DFT results

Cs₂KAmBr₆ (Fm-3m) was studied in r²SCAN+rVV10, where its magnetization M equals 0.6 μ_B/atom.
ZrV₂Ga₄ (I4/mmm) was studied in DFT-r2SCAN, where its magnetization M equals 0.0 μ_B/atom.
VSeTe (P-3m1) was studied in HSE06+D3(BJ), where its magnetization M equals 0.4 μ_B/atom.
palmierite-type barium orthovanadate was studied in r²SCAN+U, where its magnetization M equals 0.0 μ_B/atom.
Hf₅MnFe₄ (P4/mmm) was studied in r²SCAN+rVV10, where its magnetization M equals 0.0 μ_B/atom.
Na₄UTe₅ (I4/m) was studied in r²SCAN+rVV10, where its magnetization M equals 0.0 μ_B/atom.
HfTaN2 (P4/mmm) was studied in DFT-r2SCAN, where its magnetization M equals 0.0 μ_B/atom.
ScNbCoRu (P4mm) was studied in DFT-r2SCAN, where its magnetization M equals 0.3 μ_B/atom.